DFT results

According to r2SCAN+D3(BJ), trigonal SnPt2S2Se4 [P3m1, no. 156] (-2.4% [1-100] uniaxial strain) has an elastic strain energy of 4.882 meV per atom and a uniaxial tensile stress (negative in compression) of -2.970 GPa.